Computed values

Within the study of adsorption in HSE06+D4 (starting from r2SCAN's structures), a Sc3Rh4Zn(11-20) slab in R-3m is found to have an adsorption energy of O by HSE06+D4 of -1.77 eV.